DFT results

[r²SCAN] Sc2HfZn3 intermetallic (No. 123): CIELAB lightness L* = 77, redness (a*) = -1, b* (CIELAB color) = 4, C*ab = 4
[r²SCAN] BaTi2O5 (Pnma), at 300 K: cubic anharmonicity of the forces at classical thermal amplitudes as a percentage of the harmonic term = 14, four-phonon share of heat-carrying phonon scattering in per cent = 5, percentage of lattice thermal conductivity from wave-like tunnelling = 14
[HSE06 with spin–orbit coupling] beta′-Mg9Si5: intrinsic Seebeck coefficient at 600 K = -56 μV/K
[r2SCAN+U] FeSnWO6 (C2/c): Bader partial charge averaged over Fe sites = 1.54 e, Bader partial charge averaged over Sn sites = 2.66 e, Bader partial charge averaged over W sites = 3.19 e, Bader partial charge averaged over O sites = -1.23 e
[r2SCAN+U] V2MnBaK2O8 (No. 164): ratio of bulk to shear moduli (K/G) = 1.94, vl = 5.55 km/s, sound velocity vT (shear mode) = 3.07 km/s, average elastic wave velocity vm = 3.42 km/s, Debye temp. = 414 K, minimum lattice thermal conductivity κ_min = 1.1 W m⁻¹ K⁻¹
[r2SCAN with spin–orbit coupling] barium strontium sulfide Ba5SrS6 (No. 12), n-type carriers: thermoelectric power (TEP) at 900 K with doping of 1e+18 per cubic centimetre = -643 μV/K, thermoelectric power (TEP) at 900 K with doping of 1e+19 per cubic centimetre = -445 μV/K, thermoelectric power (TEP) at 900 K with doping of 1e+20 per cubic centimetre = -251 μV/K, thermoelectric power (TEP) at 900 K with doping of 1e+21 per cubic centimetre = -88 μV/K
[HSE06] CsIF6 (R-3m): lowest optical-branch frequency at the BZ center (negative for an imaginary mode) = -107.7 1/cm
[r2SCAN with HSE06 band edges] rhombohedral TiBaO3, oxygen-site nitrogen (N_{O}), growth conditions giving the lowest defect formation energy: defect formation energy ΔHD,q (q = 0, EF = EV) = 2.12 eV, defect formation energy ΔHD,q (q = -1, EF = EV) = 3.77 eV